{"compound": "LaSbO2Se", "space_group": "Cmcm", "method": "DFT-r2SCAN", "bulk modulus K [GPa]": 86}
{"compound": "Fr2MnF6", "space_group": "Fm-3m", "method": "r2SCAN+U", "E above hull [meV atom⁻¹]": 0.0, "density [g/cm3]": 5.33, "formation energy with SOC [eV per atom]": -2.914}
{"compound": "ordered Cd0.75Zn0.25O", "space_group": "Pmn2_1", "system": "H_i center, in the growth limit that most favours this defect", "method": "r2SCAN with HSE06 band edges", "defect formation energy at the valence band maximum (q = +1) [eV]": -1.01}
{"compound": "Fe2RuIr6", "space_group": "P-1", "method": "DFT-r2SCAN", "remark": "metallic, and in good metals electrons carry most of the heat", "K/G": 1.97, "longitudinal sound velocity [km s⁻¹]": 5.28, "shear wave velocity [km s⁻¹]": 2.91, "mean sound speed [km s⁻¹]": 3.24, "Debye temp. [K]": 403, "κph,min [W/(m K)]": 1.1}
{"compound": "MgBe2Se3", "space_group": "Cc", "system": "for T = 300 K", "method": "DFT-r2SCAN", "κ_lat (a axis) [W/(m K)]": 20, "lattice thermal conductivity κl in the b direction [W/(m K)]": 19, "c-axis lattice thermal conductivity [W/(m K)]": 19}
{"compound": "Cs5S2I", "space_group": "I4/mcm", "method": "r2SCAN+rVV10", "main component Vzz of the EFG tensor at S [×10²¹ V/m²]": 1.79, "electric field gradient asymmetry η at the sulfur nucleus": 0.72, "magnitude of e²qQ/h at the S site [MHz]": 3.00, "frequency of the uppermost S NQR line [MHz]": 1.62, "main component Vzz of the EFG tensor at I [×10²¹ V/m²]": -4.55, "electric field gradient asymmetry η at the iodine nucleus": 0.00}
{"compound": "Ca2Cu2Zn", "space_group": "C2/c", "method": "DFT-r2SCAN", "reflectance at 450 nm [%]": 63, "reflectance at 550 nm [%]": 74, "reflectance at 633 nm [%]": 73, "reflectance at 650 nm [%]": 73}
{"compound": "Mn2CrGeN", "space_group": "I4/mcm", "method": "MACE-MPA-0 (machine-learned potential)", "remark": "doubtful", "lowest optical-branch frequency at the BZ center (negative for an imaginary mode) [cm-1]": 58.85}
{"compound": "ordered Ta0.5Nb1.5Ru3", "space_group": "P2_1/m", "method": "DFT-r2SCAN", "avg. Bader vol. (Ta) [Å3]": 12.7, "avg. Bader vol. (Nb) [Å3]": 12.9, "avg. Bader vol. (Ru) [Å3]": 17.2}
{"compound": "γ-Y2Si2O7", "space_group": "P21/c", "system": "Si vacancy", "method": "r2SCAN with HSE06 band edges", "ε(+1/0) − Ev [eV]": 2.19, "donor ionization energy (+1/0) [eV]": 4.53, "ε(0/-2) − Ev [eV]": 2.52, "Ec − ε(0/-2) [eV]": 4.21, "ε(-3/-4) − Ev [eV]": 3.90, "Ec − ε(-3/-4) [eV]": 2.83}
{"compound": "YPd3Ga2", "space_group": "P6/mmm", "method": "DFT-r2SCAN", "unscreened Drude plasma energy [eV]": 5.55, "minimum unscreened ħω_p over polarizations [eV]": 3.93, "energy of the lowest plasmon mode [eV]": 6.48, "plasmonic quality factor −ε1/ε2 at 633 nm": 0.43, "solar absorptivity of the opaque material [%]": 39, "daylight transmission at 10 nm thickness [%]": 39}
{"compound": "Ta3V5O20", "space_group": "P1", "method": "r2SCAN+U", "net spin moment [Bohr magnetons per atom]": 0.00}